First-principles data

Formula, Symmetry, Theory, Upper bound on the polarization switching barrier [meV per atom], Upper bound on the polar well depth [meV per atom], Total-energy difference E(nonpolar reference) − E(polar) [meV per atom]
KZnPO4, Pna21, r2SCAN meta-GGA, 66.6, 16.6, 16.6